First-principles data

| compound | space group | theory | result |
|---|---|---|---|
| cubic VMnRuIr | #216 | r2SCAN | unit cell volume (Z = 4) 218.7 Å³ |
| ZrCoGe | P4/nmm | MACE-MPA-0 (machine-learned potential) | unit cell volume (Z = 2) 95.14 Å³ |
| double perovskite Y₂CoMnO₆ | - | PBE | unit cell volume (20 atoms) 221.4 Å³ |
| orthorhombic V₃WCo₂Ge₃ | #38 | HISS | unit cell volume 233.8 Å³; number of formula units Z 2; volume per atom 12.99 Å³ |
| YIn2N3 | Cmc21 | r2SCAN | unit-cell volume 392.6 Å³; number of formula units Z 4; volume per atom 16.36 Å³ |
| tetragonal Ta₄Nb | #87 | PET-OMat-S (machine-learned potential) | conventional cell volume 182.6 Å³; number of formula units Z 2; volume per atom 18.26 Å³ |
| La2AlPtGe2 | Pc | HSE06 | volume of the unit cell (Z = 2) 279.9 Å³; volume per atom 23.32 Å³ |
| tetragonal GdPdSb₂ | #129 | r2SCAN | unit cell volume (Z = 2) 191.0 Å³ |
| SiSe | Cmcm | B3LYP | volume of the conventional unit cell (Z = 4) 338.3 Å³ |
| In3AlN3As | P3m1 | PBEsol | cell volume V 133.0 Å³; number of formula units Z 1 |
| monoclinic InAsTe₃ | #14 | r2SCAN | volume of the conventional unit cell (Z = 4) 697.6 Å³; volume per atom 34.88 Å³ |
| B2 ruthenium monoaluminide | #221 | PBEsol | conventional cell volume (Z = 1) 26.35 Å³ |
| cubic ZrW₃N₄ | #221 | PBEsol | volume of the unit cell (Z = 1) 82.97 Å³ |
| orthorhombic Cr₂MoO₉ | #65 | PBEsol | unit-cell volume 319.8 Å³; number of formula units Z 2; volume per atom 13.32 Å³ |
| Co3AlSi5 | Imm2 | r2SCAN | conventional cell volume 231.5 Å³; number of atoms in the cell 18; volume per atom 12.86 Å³ |
| Ga4P5H3 | P1 | r2SCAN | unit-cell volume (12 atoms) 211.0 Å³ |
| cubic Hf₆In₂N | #225 | PBEsol | unit cell volume (Z = 4) 682.6 Å³ |
| orthorhombic InAlPAs | #31 | PBEsol | cell volume 191.6 Å³; number of formula units Z 2 |
| Sc4SbTe3 | Pmmm | MACE-MPA-0 (machine-learned potential) | cell volume V 205.6 Å³; number of atoms in the cell 8 |
| telluronevskite (Bi₃TeSe₂) | - | rev-vdW-DF2 | cell volume V (Z = 2) 378.6 Å³; volume per atom 31.55 Å³ |
| rhombohedral LaAuO₂ | #166 | r2SCAN | conventional cell volume (hexagonal axes, Z = 3) 232.8 Å³ |
| monoclinic CuSeF | #12 | rVV10 | unit cell volume (12 atoms) 208.4 Å³ |
| tetragonal ordered Sc₃.₅In₁.₅N | #139 | r2SCAN | cell volume (24 atoms) 466.3 Å³ |
| Ti2BN | Cmcm | PET-MAD-S 1.6 (machine-learned potential) | cell volume V 160.7 Å³; number of formula units Z 4; volume per atom 10.04 Å³ |